* Hg$_6$S$_5$Te (P3m1): DFT-PBEsol unit cell volume (Z = 1) 323.2 Å³
* Li$_2$CuClBr$_2$ (P3m1): DFT-PBE unit cell volume 119.8 Å³, number of atoms in the cell 6, volume per atom 19.96 Å³
* ordered Hf$_{0.5}$Zr$_{0.5}$O$_2$ (Cmmm): DFT (LDA) unit cell volume 147.2 Å³, number of atoms in the cell 12
* CsAlSi (P-6m2): WC unit cell volume (Z = 1) 95.09 Å³
* Ta6W5Bi2 (I4/mmm): DFT-r2SCAN unit cell volume 497.6 Å³, number of formula units Z 2, volume per atom 19.14 Å³
* cubic perovskite lithium tantalate: revTPSS unit cell volume (5 atoms) 61.71 Å³
* ZnCdSn2O6 (Cm): DFT-PBE unit cell volume 283.3 Å³, number of formula units Z 2, volume per atom 14.16 Å³
* TiNb$_2$Mo$_6$ (P$\bar{1}$): SevenNet-l3i5 (machine-learned potential) unit cell volume (9 atoms) 146.7 Å³, volume per atom 16.30 Å³
* V2W3O14 (R-3m): r2SCAN+U+rVV10 unit cell volume (hexagonal axes, 57 atoms) 778.1 Å³
* ordered ZnS$_{0.2}$Te$_{0.8}$ (Imm2): SCAN+rVV10 (remark: doubtful: the cell isn't fully relaxed) unit cell volume (20 atoms) 519.0 Å³
* InZr$_2$F$_9$ (P$\bar{3}$m1): DFT-PBE unit cell volume 273.2 Å³, number of atoms in the cell 12
* Cu4SnBi (F-43m): HISS unit cell volume (24 atoms) 397.9 Å³
* Cd$_3$I$_2$ (C2/m): r2SCAN+D4 unit cell volume 339.8 Å³, number of atoms in the cell 10, volume per atom 33.98 Å³
* hexagonal indium(III) nitride: r2SCAN+D3(BJ) unit cell volume 61.99 Å³, number of formula units Z 2
* Mg$_2$Ga$_2$Te$_2$Se$_3$ (P$\bar{3}$m1): optPBE-vdW unit cell volume (Z = 1) 242.9 Å³
* ordered K$_{0.5}$Na$_{0.5}$HSe (Pm): DFT-PBE unit cell volume (6 atoms) 145.4 Å³
* TbPtC$_2$ (Amm2): DFT-r2SCAN unit cell volume 112.4 Å³, number of formula units Z 2
* MgZnSn$_2$As$_4$ (I$\bar{4}$): PET-OMat-S (machine-learned potential) unit cell volume 439.6 Å³, number of formula units Z 2
* ThPtSn (F-43m): DFT-PBEsol unit cell volume 305.8 Å³, number of formula units Z 4
* Ti5Co4Cu (P4/mmm): PET-OMat-S (machine-learned potential) unit cell volume 134.8 Å³, number of atoms in the cell 10, volume per atom 13.48 Å³
* VMo$_3$N$_4$ (P$\bar{3}$m1): N12 unit cell volume (Z = 1) 75.32 Å³
* In$_3$Al$_2$NP$_4$ (R3m): DFT-PBEsol unit cell volume (hexagonal axes, 30 atoms) 638.9 Å³, volume per atom 21.30 Å³
* C$_3$Si (Pmma): MACE-MPA-0 (machine-learned potential) (remark: doubtful: it relaxed to a cell whose proportions differ from the given one's by over 8%) unit cell volume (8 atoms) 64.50 Å³
* α-Ti (P63/mmc): rev-vdW-DF2 unit cell volume 34.22 Å³, number of atoms in the cell 2
* MgYCu$_2$ (P6$_3$/mmc): DFT-PBEsol unit cell volume (8 atoms) 144.7 Å³
* Bi$_4$GeTe$_7$ (P$\bar{3}$m1): RPBE (remark: it relaxed far from the starting structure) unit cell volume 510.5 Å³, number of atoms in the cell 12
* NiCu$_2$Sn$_4$ (C2/m): PET-OMat-S (machine-learned potential) unit cell volume (14 atoms) 279.1 Å³
* VNbO$_4$ (Cmmm): MACE-MPA-0 (machine-learned potential) unit cell volume (Z = 2) 139.6 Å³
* TaPt$_2$ (Immm): optB88-vdW unit cell volume 97.05 Å³, number of atoms in the cell 6
* YScAg$_2$Ge$_2$ (P3m1): DFT-PBEsol unit cell volume 115.7 Å³, number of formula units Z 1
* Y$_2$CuIn (P4/mmm): DFT-r2SCAN unit cell volume (4 atoms) 94.80 Å³
* Ti$_2$ZnAl$_3$ (P6$_3$/mmc): PET-OMAD-S (machine-learned potential) unit cell volume (Z = 2) 183.5 Å³